{"formula": "Zr0.66La0.34Ox glass", "xc": "r2SCAN+rVV10", "remark": "a learned potential made the glass", "dens. [g/cm^3]": 5.791, "modulus of elasticity in tension [GPa]": 117.495, "⟨CN_cation⟩": 6.682, "avg. bond length [Å]": 2.263, "per-atom formation energy [eV/atom]": -3.721}
{"formula": "Si0.6Y0.24Al0.16Ox glass", "xc": "a learned potential", "dens. [g/cm^3]": 3.018, "total atomic number density [atoms/nm³]": 71.368, "⟨CN_cation⟩": 4.608}